Calculated properties

SrMg2As2 in P-3m1 | PET-OMAD-S (machine-learned potential) | volume of the conventional unit cell (5 atoms): 122.7 Å³
AcOBr in P4/nmm | r2SCAN+D3(BJ)-ATM | unit cell volume: 139.1 Å³ | number of atoms in the cell: 6 | volume per atom: 23.18 Å³
Cs3In2B4N4 in P3m1 | r2SCAN+rVV10 | volume of the conventional unit cell: 374.3 Å³ | number of formula units Z: 1
WPd7Pt in Imm2 | DFT (r2SCAN) | unit cell volume (Z = 2): 269.3 Å³